## rhombohedral AuSiP in R3m, #160
r²SCAN results
mean Bader basin volume (Au): 27.3 Å³
mean Bader basin volume (Si): 10.2 Å³
mean Bader basin volume (P): 23.5 Å³

## orthorhombic Ca3Cu6As5 in Pmmn, #59
r²SCAN results
mean Bader basin volume (Ca): 13.4 Å³
mean Bader basin volume (Cu): 14.2 Å³
mean Bader basin volume (As): 23.9 Å³

## cubic Mn5Al8 in I-43m, #217
r²SCAN results
mean Bader basin volume (Mn): 15.8 Å³
mean Bader basin volume (Al): 13.2 Å³

## monoclinic Sc2GaGe in P2_1/m, #11
r²SCAN results
mean Bader basin volume (Sc): 12.4 Å³
mean Bader basin volume (Ga): 25.5 Å³
mean Bader basin volume (Ge): 27.5 Å³

## SrCaPd4Sn2 in P-6m2
r²SCAN results
mean Bader basin volume (Sr): 19.8 Å³
mean Bader basin volume (Ca): 13.8 Å³
mean Bader basin volume (Pd): 23.6 Å³
mean Bader basin volume (Sn): 25.2 Å³

## monoclinic Y4Ru2In5 in P2/m, #10
r²SCAN results
mean Bader basin volume (Y): 16.6 Å³
mean Bader basin volume (Ru): 24.6 Å³
mean Bader basin volume (In): 30.0 Å³

## monoclinic Ba4RhO in P2/m, #10
r2SCAN+rVV10 results
mean Bader basin volume (Ba): 42.5 Å³
mean Bader basin volume (Rh): 39.8 Å³
mean Bader basin volume (O): 17.7 Å³

## cubic DyMg3 in Fm-3m, #225
r²SCAN results
mean Bader basin volume (Dy): 27.6 Å³
mean Bader basin volume (Mg): 23.1 Å³